- LiMgGa2AlTe4 (P2_1/c, #14): r2SCAN+rVV10 conventional cell volume 1073 Å³, number of formula units Z 4
- NbRuAl (P-6m2): rev-vdW-DF2 cell volume 47.16 Å³, number of formula units Z 1
- ZnTe (P63/mmc): MACE-MPA-0 (machine-learned potential) unit cell volume 96.70 Å³, number of atoms in the cell 4, volume per atom 24.17 Å³
- Sr2ZrTiO6 (P4/mmm, #123): rigid-ion Morse (force field) unit cell volume 132.1 Å³, number of formula units Z 1, volume per atom 13.21 Å³
- NaCdP (F-43m, #216): HSEsol unit cell volume 252.0 Å³, number of formula units Z 4
- HgSc2O4 (C2/m): r2SCANh cell volume V (Z = 4) 349.2 Å³
- ordered Hf0.5Ti0.5N (P4/mmm, #123): GGA-PBEsol volume of the conventional unit cell 41.78 Å³, number of atoms in the cell 4, volume per atom 10.45 Å³
- HfV2IrO8 (C2/m, #12): DFT-LDA (remark: doubtful) unit-cell volume 245.8 Å³, number of formula units Z 2